First-principles data

| formula | symmetry | functional | result |
|---|---|---|---|
| KBiZnSe₃ | P2₁/m | r²SCAN+rVV10 | Vzz(K) -0.33 ×10²¹ V/m²; K quadrupolar asymmetry parameter ηQ 0.10; magnitude of the K quadrupole coupling constant 0.475 MHz; highest-frequency K NQR line 0.238 MHz; Vzz(Bi) -9.58 ×10²¹ V/m²; Bi quadrupolar asymmetry parameter ηQ 0.33 |
| ScZn2 | P-62m | r²SCAN | Vzz(Sc) 1.45 ×10²¹ V/m²; Sc quadrupolar asymmetry parameter ηQ 0.84; magnitude of the Sc quadrupole coupling constant 7.74 MHz; highest-frequency Sc NQR line 1.53 MHz |
| TcAlGe | I4mm | r²SCAN | Vzz(Tc) -7.78 ×10²¹ V/m²; Tc quadrupolar asymmetry parameter ηQ 0.00; magnitude of the Tc quadrupole coupling constant 24.3 MHz; highest-frequency Tc NQR line 4.04 MHz; Vzz(Al) -1.70 ×10²¹ V/m²; Al quadrupolar asymmetry parameter ηQ 0.00 |
| Mg₅Pt₆Ge | Cmmm | r²SCAN | Vzz(Ge) 1.02 ×10²¹ V/m²; Ge quadrupolar asymmetry parameter ηQ 0.44; magnitude of the Ge quadrupole coupling constant 4.83 MHz; highest-frequency Ge NQR line 0.792 MHz |
| Ca₂Cu₄Ga₃Ge | P4̄m2 | r²SCAN | Vzz(Ca) 0.74 ×10²¹ V/m²; Ca quadrupolar asymmetry parameter ηQ 0.71; magnitude of the Ca quadrupole coupling constant 0.734 MHz; highest-frequency Ca NQR line 0.149 MHz; Vzz(Ge) -7.90 ×10²¹ V/m²; Ge quadrupolar asymmetry parameter ηQ 0.00 |
| Fr₂RbScCl₆ | Fm3̄m | r²SCAN+rVV10 | Vzz(Fr) 0.00 ×10²¹ V/m²; Vzz(Rb) 0.00 ×10²¹ V/m²; Vzz(Sc) 0.00 ×10²¹ V/m²; Vzz(Cl) 4.07 ×10²¹ V/m²; Cl quadrupolar asymmetry parameter ηQ 0.00; magnitude of the Cl quadrupole coupling constant 8.04 MHz |
| Zn₇Ga₁₂Al | R3̄ | r²SCAN | Vzz(Al) 1.27 ×10²¹ V/m²; Al quadrupolar asymmetry parameter ηQ 0.00; magnitude of the Al quadrupole coupling constant 4.49 MHz; highest-frequency Al NQR line 1.35 MHz |
| TaMoCo₄ | F4̄3m | r²SCAN | Vzz(Ta) 0.00 ×10²¹ V/m²; Vzz(Mo) 0.00 ×10²¹ V/m²; Vzz(Co) -4.19 ×10²¹ V/m²; Co quadrupolar asymmetry parameter ηQ 0.00; magnitude of the Co quadrupole coupling constant 42.6 MHz; highest-frequency Co NQR line 9.13 MHz |
| KNaUF₆ | P3̄ | r²SCAN+U | Vzz(K) -0.60 ×10²¹ V/m²; K quadrupolar asymmetry parameter ηQ 0.00; magnitude of the K quadrupole coupling constant 0.878 MHz; highest-frequency K NQR line 0.439 MHz; Vzz(Na) 1.62 ×10²¹ V/m²; Na quadrupolar asymmetry parameter ηQ 0.00 |
| Fe₆Rh₃N | R3̄m | r²SCAN | Vzz(Rh) -1.86 ×10²¹ V/m²; Rh quadrupolar asymmetry parameter ηQ 0.76 |
| MoMnCo₄ | F4̄3m | r²SCAN | Vzz(Mo) 0.00 ×10²¹ V/m²; Vzz(Mn) 0.00 ×10²¹ V/m²; Vzz(Co) -5.36 ×10²¹ V/m²; Co quadrupolar asymmetry parameter ηQ 0.00; magnitude of the Co quadrupole coupling constant 54.4 MHz; highest-frequency Co NQR line 11.7 MHz |
| PdGa2 | Cmce | r²SCAN | Vzz(Pd) -3.45 ×10²¹ V/m²; Pd quadrupolar asymmetry parameter ηQ 0.05; magnitude of the Pd quadrupole coupling constant 55.1 MHz; highest-frequency Pd NQR line 16.5 MHz |